Calculated properties

Task: estimate the r²SCAN+rVV10 result for a (100)-oriented ZnCu₂GeTe₂S₂ surface (space group No. 5) (remark: about 0.5 eV more on a face of like energy).
Answer: surface semi-local DFT electron affinity (EA) 4.23 eV and surface ionisation potential from a semi-local functional 4.65 eV